Compound	Symmetry	Functional	Result
BHf2Se	P63/mmc, No. 194	SevenNet-0 (machine-learned potential)	volume of the unit cell 131.1 Å³; number of formula units Z 2
BaI3K	P4/mbm, No. 127	PET-OMat-S (machine-learned potential)	unit cell volume 564.1 Å³; number of formula units Z 2
BaTa2S6	C2/m	PET-OMat-S (machine-learned potential)	unit cell volume 496.9 Å³; number of formula units Z 2
Fe3Pt13	Amm2, No. 38	r²SCAN	conventional cell volume (Z = 2) 477.4 Å³